DFT results

| compound | symmetry | method | result |
|---|---|---|---|
| Pu$_{2}$NSCl$_{2}$ | Pmc2$_{1}$, orthorhombic | r2SCAN+rVV10 | cell volume V 271.0 Å³; number of formula units Z 2 |
| B$_{2}$O$_{3}$ | Ia$\bar{3}$, cubic | r²SCAN | conventional cell volume (Z = 24) 2123 Å³; volume per atom 17.69 Å³ |
| CaZn(SCN)4 | P-1 | r²SCAN | conventional cell volume (14 atoms) 274.7 Å³; volume per atom 19.62 Å³ |
| molybdenum chromium carbide (MoCr$_{2}$C) | Cmcm, orthorhombic | r²SCAN | volume of the conventional unit cell (Z = 4) 167.5 Å³; volume per atom 10.47 Å³ |
| thortveitite-type Sc$_{2}$Ge$_{2}$O$_{7}$ | C2/m, monoclinic | r²SCAN | unit cell volume (Z = 2) 276.2 Å³ |
| lanthanum manganese iron germanide (LaMnFeGe$_{2}$) | Cmme, orthorhombic | r²SCAN | volume of the unit cell 380.4 Å³; number of atoms in the cell 20; volume per atom 19.02 Å³ |
| CaIr4Ge4 | I422 | r²SCAN | volume of the conventional unit cell 334.8 Å³; number of formula units Z 2 |
| Ag$_{2}$GaSn intermetallic | P2$_{1}$/m, monoclinic | r²SCAN | unit cell volume (8 atoms) 162.2 Å³ |
| rhombohedral SSeSn4Te2 | R3m | optB88-vdW | cell volume V (hexagonal axes) 752.0 Å³; number of formula units Z 3 |
| zirconium silver arsenide (Zr$_{2}$AgAs$_{4}$) | P$\bar{4}$m2, tetragonal | HSE06 | unit cell volume (Z = 1) 138.3 Å³ |
| sodium nitride (NaN$_{3}$) | P4/mmm, tetragonal | PBEsol | unit-cell volume (4 atoms) 53.60 Å³ |
| lead indium niobium oxide (Pb$_{2}$InNbO$_{6}$) | Amm2, orthorhombic | MACE-MPA-0 (machine-learned potential) | cell volume (20 atoms) 303.6 Å³ |
| AlP$_{3}$O$_{9}$ | Cc, monoclinic | PBE | unit cell volume 632.4 Å³; number of formula units Z 4 |
| molybdenum cobalt nickel silicide (Mo$_{2}$CoNiSi$_{8}$) | P2/m, monoclinic | PBE | volume of the conventional unit cell (Z = 1) 173.3 Å³ |
| trigonal CoF6Ir | P-3 | PBEsol | unit cell volume (Z = 3) 281.7 Å³ |
| CaLa2CoNi | Pm | MACE-MPA-0 (machine-learned potential) | cell volume (5 atoms) 131.7 Å³ |
| Rb2Sn2PSb | P3m1 | HSE06 | volume of the unit cell 211.5 Å³; number of atoms in the cell 6 |
| baddeleyite-type TiO2 | P21/c | r²SCAN | volume of the conventional unit cell (12 atoms) 116.4 Å³ |
| LiAgCeCl6 | P312 | r2SCAN+rVV10 | unit cell volume 222.4 Å³; number of atoms in the cell 9 |
| niobium nickel arsenide (Nb$_{3}$Ni$_{4}$As$_{4}$) | Pm, monoclinic | r²SCAN | cell volume V (11 atoms) 164.1 Å³ |
| michenerite (PdBiTe) | - | r²SCAN | conventional cell volume (12 atoms) 304.5 Å³; volume per atom 25.38 Å³ |
| NaSi3BO8 | P-1 | SCAN | conventional cell volume (Z = 2) 291.5 Å³ |
| Si6C4SnGe | P1 | r²SCAN | unit cell volume (12 atoms) 164.3 Å³; volume per atom 13.69 Å³ |
| barium calcium antimonide (BaCaSb$_{4}$) | Pm, monoclinic | PBEsol | unit cell volume 183.7 Å³; number of atoms in the cell 6 |